First-principles data

rVV10 gives CH6BF4N3 (R3m) (under 4 GPa pressure) a directionally averaged hole effective mass (harmonic mean) of 2.731 m_e.

DFT (LDA) predicts that ordered GeS0.5Se0.5 (Pmn2_1) (+1.6% (010) biaxial strain) (remark: doubtful: it relaxed to a cell whose proportions differ from the given one's by over 8%) has a directionally averaged hole effective mass (harmonic mean) of 0.300 m_e, an energy difference ΔE with respect to the unstrained lattice of 3.206 meV atom⁻¹ and an average in-plane stress (tensile positive) of 1.751 GPa.